First-principles data

formula & symmetry & system & functional & result \\
\hline
LaRuPd2Ga4 & R-3m & ruthenium-99 Mössbauer spectra & r²SCAN & isomer shift against Ru metal (Ru) -0.61 mm/s; quadrupole coupling (Ru) -0.05 mm/s; field gradient Vzz (Ru) -0.67 ×10²¹ V/m²; field gradient's asymmetry (Ru) 0.00 \\
BaRu2BP & I4mm & ruthenium-99 Mössbauer spectra & r²SCAN & isomer shift against Ru metal (Ru) -0.25 mm/s; quadrupole coupling (Ru) 0.96 mm/s; field gradient Vzz (Ru) 12.4 ×10²¹ V/m²; field gradient's asymmetry (Ru) 0.17 \\
RuRh4Al5 & P4/mmm & ruthenium-99 Mössbauer spectra & r²SCAN & isomer shift against Ru metal (Ru) -0.41 mm/s; quadrupole coupling (Ru) 0.40 mm/s; field gradient Vzz (Ru) 5.18 ×10²¹ V/m²; field gradient's asymmetry (Ru) 0.00 \\
Ta3WRu2 & P4/mmm & 99Ru Mössbauer spectrum & r²SCAN & isomer shift against Ru metal (Ru) -0.05 mm/s; quadrupole coupling (Ru) -0.39 mm/s; field gradient Vzz (Ru) -5.07 ×10²¹ V/m²; field gradient's asymmetry (Ru) 0.00 \\
Sc3RuZn2 & Cmmm & ruthenium-99 Mössbauer spectra & r²SCAN & isomer shift against Ru metal (Ru) 0.04 mm/s; quadrupole coupling (Ru) 0.42 mm/s; field gradient Vzz (Ru) 5.37 ×10²¹ V/m²; field gradient's asymmetry (Ru) 0.75 \\
Ti2RuPt & P4/mmm & ruthenium-99 Mössbauer spectra & r²SCAN & isomer shift against Ru metal (Ru) -0.02 mm/s; quadrupole coupling (Ru) -0.11 mm/s; field gradient Vzz (Ru) -1.47 ×10²¹ V/m²; field gradient's asymmetry (Ru) 0.00 \\
LaRuSn & Pnma & ruthenium-99 Mössbauer spectra & r²SCAN & isomer shift against Ru metal (Ru) -0.47 mm/s; quadrupole coupling (Ru) 0.60 mm/s; field gradient Vzz (Ru) 7.79 ×10²¹ V/m²; field gradient's asymmetry (Ru) 0.27 \\
SrRu2Zn2C & P4/mmm & ruthenium-99 Mössbauer spectra & r²SCAN & isomer shift against Ru metal (Ru) -0.32 mm/s; quadrupole coupling (Ru) 0.86 mm/s; field gradient Vzz (Ru) 11.2 ×10²¹ V/m²; field gradient's asymmetry (Ru) 0.22 \\
Nb2Mn3Ru & C2/m & ruthenium-99 Mössbauer spectra & r²SCAN & isomer shift against Ru metal (Ru) 0.21 mm/s; quadrupole coupling (Ru) -0.09 mm/s; field gradient Vzz (Ru) -1.14 ×10²¹ V/m²; field gradient's asymmetry (Ru) 0.16 \\
Mg2RuZn3 & R-3m & ruthenium-99 Mössbauer spectra & r²SCAN & isomer shift against Ru metal (Ru) -0.43 mm/s; quadrupole coupling (Ru) -0.34 mm/s; field gradient Vzz (Ru) -4.39 ×10²¹ V/m²; field gradient's asymmetry (Ru) 0.00 \\
BaRuIrGe2 & I-4m2 & ruthenium-99 Mössbauer spectra & r²SCAN & isomer shift against Ru metal (Ru) -0.54 mm/s; quadrupole coupling (Ru) 0.20 mm/s; field gradient Vzz (Ru) 2.58 ×10²¹ V/m²; field gradient's asymmetry (Ru) 0.00 \\
Hf2MnRu & P4/mmm & ruthenium-99 Mössbauer spectra & r²SCAN & isomer shift against Ru metal (Ru) -0.03 mm/s; quadrupole coupling (Ru) 0.09 mm/s; field gradient Vzz (Ru) 1.14 ×10²¹ V/m²; field gradient's asymmetry (Ru) 0.00 \\
double perovskite Ba2ErRuO6 & - & ruthenium-99 Mössbauer spectra & r²SCAN & isomer shift against Ru metal (Ru) 0.08 mm/s; quadrupole coupling (Ru) 0.00 mm/s \\
Ba3Co2RuO9 & Cm & ruthenium-99 Mössbauer spectra & r²SCAN & isomer shift against Ru metal (Ru) -0.01 mm/s; quadrupole coupling (Ru) -0.12 mm/s; field gradient Vzz (Ru) -1.49 ×10²¹ V/m²; field gradient's asymmetry (Ru) 0.64 \\
MgRuGe2 & Cmcm & 99Ru Mössbauer spectrum & r²SCAN & isomer shift against Ru metal (Ru) -0.44 mm/s; quadrupole coupling (Ru) 0.67 mm/s; field gradient Vzz (Ru) 8.65 ×10²¹ V/m²; field gradient's asymmetry (Ru) 0.20 \\